Simulation summary

DFT (r2SCAN) predicts that YAg2Sn2 [I4/mmm, tetragonal] has a L* of 76, an a* value of 0.00, a CIELAB b* of 6 and a C* of 6.
DFT (r2SCAN) predicts that ZrTi4Ni2 [Cmmm, orthorhombic] has a L* of 82, an a* value of 0.00, a CIELAB b* of 7 and a C* of 7.
DFT (r2SCAN) gives ordered Hf0.5Zr0.5Ge [Pmc21, orthorhombic] a L* of 75, an a* value of 2, a CIELAB b* of 4 and a C* of 4.
DFT (r2SCAN) gives Y2ScZrN4 [P2/m] a L* of 38, an a* value of -9, a CIELAB b* of -26 and a C* of 27.
DFT (r2SCAN) predicts that IrGa2 [Cmcm, orthorhombic] has a L* of 71, an a* value of 2, a CIELAB b* of -1 and a C* of 2.
DFT (r2SCAN) gives TaNb4C4 [I4/m, tetragonal] a L* of 78, an a* value of 3, a CIELAB b* of 0.00 and a C* of 3.
DFT (r2SCAN) predicts that Ta3AlC [Cmcm, orthorhombic] has a L* of 77, an a* value of 0.00, a CIELAB b* of 4 and a C* of 4.
DFT (r2SCAN) gives Ba3Pt4Zn2In2 [P-3m1, trigonal] a L* of 79, an a* value of 0.00, a CIELAB b* of 9 and a C* of 9.